Y3Pd2PtSn3 (P-62m) / r2SCAN meta-GGA / bulk resistivity times mean free path along the axis where the product is largest 47.3 ×10⁻¹⁶ Ω m²
AuF6Ru (C2/m, #12) / r2SCAN+rVV10 shifted to the HSE06 gap / refractive index at 589 nm at 41° to the c axis 1.95 / refractive index along the b axis at 589 nm 2.22 / index of refraction at 36° to the a-axis for a wavelength of 589 nm 2.95